Formula & Symmetry & Case & Method & Remark & Result \\
\hline
orthorhombic CrFCl2 & Immm & biaxially strained by +2% in the (001) plane, cell otherwise fixed & vdW-DF-C09 & doubtful & hole effective mass (harmonic mean over directions) 2.761 m0 \\
monoclinic Fe6Ge5 & C2/m & isolated Y solute atom & r2SCAN & it replaces Ge & solution energy at the solubility limit 2.15 eV; volume change 17.3 Å³ per solute atom; magnetic moment m of the solute -0.2 μB \\
tetragonal LiHf3N4 & I4/mmm & - & r2SCAN & - & density ρ 11.17 g/cc; energy relative to the most stable decomposition products 13 meV/atom; cohesive energy E_c 6.79 eV per atom; density of states at the Fermi level 0.13 per eV per atom \\
Ba2Ag5AmS6 & C2/m & - & r2SCAN & - & principal EFG component V_zz at the Ba site 2.49 ×10²¹ V/m²; asymmetry parameter of the electric field gradient at Ba 0.08; absolute value of eQV_zz/h at the barium nucleus 14.2 MHz; highest pure quadrupole resonance frequency of barium 7.11 MHz \\
orthorhombic LaMgAuZn2 & Imm2 & - & r2SCAN & - & colour parameter L* 84; CIE a* -4; b* 11; C* (CIELAB color) 11 \\
rhombohedral SnAs2Se4 & R-3m & 119Sn Mössbauer parameters & r2SCAN+rVV10 & - & chemical isomer shift of tin relative to SnO2 or CaSnO3 3.53 mm/s; Sn Mössbauer ΔE_Q 0.09 mm/s; principal EFG component V_zz at the Sn site -1.12 ×10²¹ V/m²; asymmetry parameter of the electric field gradient at Sn 0.00 \\
tetragonal BaSbTe2F & P4/nmm & - & r2SCAN+rVV10 & - & mean Bader atomic volume of barium 25.1 Å^3; mean Bader atomic volume of antimony 27.3 Å^3; mean Bader atomic volume of tellurium 42.1 Å^3; mean Bader atomic volume of fluorine 14.9 Å^3 \\
trigonal Hf2WS2Se4 & P3m1 & - & HSE06 & - & calculated band gap 0.0 eV \\
Ba6Hf5TiO18 & Cmmm & - & r2SCAN & without LO-TO splitting & highest Γ-point phonon frequency 817 1/cm \\
trigonal Sr2ZnCoO2Se2 & P3m1 & - & r2SCAN & - & ratio of bulk to shear moduli (K/G) 2.03; longitudinal sound velocity 4.58 km/s; shear wave velocity 2.50 km/s; mean acoustic wave velocity 2.78 km/s; θ_Debye 304 K; κ_L,min 0.71 W/m·K \\
LiIO4 & P21/c & - & r2SCAN & - & modulus of elasticity in shear 16.0 GPa; Young modulus 40.5 GPa; Poisson's ratio (μ) 0.27; density ρ 3.80 g/cc; hydrostatic bulk modulus 28.6 GPa; elastic anisotropy index Aᵁ 0.47 \\
Ta3GaC & Cmcm & - & r2SCAN & metallic, and in good metals electrons carry most of the heat & ratio of bulk to shear moduli (K/G) 2.23; longitudinal sound velocity 5.13 km/s; shear wave velocity 2.72 km/s; mean acoustic wave velocity 3.04 km/s; θ_Debye 370 K; κ_L,min 0.99 W/m·K \\
orthorhombic Li3VF6 & - & - & r2SCAN+U shifted to the HSE06 gap & - & refractive index along the a axis at 589 nm 1.45; refractive index along the b axis at 589 nm 1.47; refractive index at 589 nm for light polarized along c 1.48 \\
orthorhombic Zr6RuRh5 & Cmmm & - & r2SCAN & - & imaginary part of the interband dielectric function at 3 eV 13; imaginary part of the interband dielectric function at 5 eV 13 \\
La2Cu3InSn4 & P-4m2 & - & r2SCAN & - & La 5d PDOS at E_F (states/eV/La atom) 0.22; La 4f PDOS at E_F (states/eV/La atom) 0.076; Cu 3d PDOS at E_F (states/eV/Cu atom) 0.045; In 5s PDOS at E_F (states/eV/In atom) 0.031; In 5p PDOS at E_F (states/eV/In atom) 0.039; Sn 5s PDOS at E_F (states/eV/Sn atom) 0.018 \\
monoclinic CdAl2I8 & C2/m & - & r2SCAN+rVV10 & - & cadmium 4d occupation number per atom 10; occupied Cd 4d band center relative to the valence band maximum -7.98 eV; aluminum 3p occupation number per atom 1.8; iodine 5p occupation number per atom 5.3; occupied I 5p band center relative to the valence band maximum -1.50 eV \\
triclinic AgRe2O8 & P-1 & - & r2SCAN+rVV10 & - & avg. Bader charge (Ag) 1.23 e; avg. Bader charge (Re) 2.94 e; avg. Bader charge (O) -0.89 e \\
trigonal HfGeCl6 & P-31c & - & r2SCAN+rVV10 & - & energy separation ΔE to the next valence band 0.00 eV \\
orthorhombic Sc4SiS2 & Cmcm & - & r2SCAN & - & total magnetic moment per atom 0.0 Bohr magnetons per atom \\
triclinic SrCaFe(PO4)2 & P-1 & - & r2SCAN+U & - & first moment of the normalized strontium partial phonon density of states 125 1/cm; first moment of the normalized calcium partial phonon density of states 235 1/cm; first moment of the normalized iron partial phonon density of states 194 1/cm; first moment of the normalized phosphorus partial phonon density of states 637 1/cm; first moment of the normalized oxygen partial phonon density of states 494 1/cm \\
cubic Rh7Zn & Fm-3m & - & GFN1-xTB (tight binding) & without LO-TO splitting & highest Γ-point phonon frequency 223 1/cm \\
cubic Co4SnS8 & F-43m & T/K = 300 & r2SCAN & - & phonon frequency below which 50% of the heat is carried for a grain size of 100 nm 73 1/cm; phonon frequency below which 90% of the heat is carried for a grain size of 100 nm 185 1/cm \\
RbVCl6 & C2/c & - & r2SCAN+rVV10 & - & modulus of elasticity in shear 10 GPa; Young modulus 25 GPa \\
trigonal Sr2CN2F2 & P-3m1 & - & PBEsol & - & enthalpy of formation -2.2 eV per atom \\